{"compound": "SrLaVO4", "space_group": "I4mm", "method": "GGA-PBEsol", "largest atomic moment [μB]": 1.15, "magnetisation [T]": 0.00, "size of the spin polarisation at Fermi level [%]": 0.0, "lead of parallel spins over the best other order [meV per magnetic atom]": -58}
{"compound": "stannite-type Cu2MnSnSe4", "method": "r²SCAN+rVV10", "largest atomic moment [μB]": 4.23, "magnetisation [T]": 0.00, "lead of parallel spins over the best other order [meV per magnetic atom]": -14}